Computed values

* YB2C (Pbam), compare: mixture: BEEF-vdW formation energy in BEEF-vdW -0.536 eV per atom, spread of the formation energy over BEEF-vdW's ensemble 0.113 eV per atom, spread of the energy above the mixture of its competing phases 22 meV per atom, share of the ensemble in which it lies below the mixture of its competing phases 76 %
* double perovskite LiBa2ReO6, compare: elements: BEEF-vdW formation energy in BEEF-vdW -2.424 eV per atom, spread of the formation energy over BEEF-vdW's ensemble 0.261 eV per atom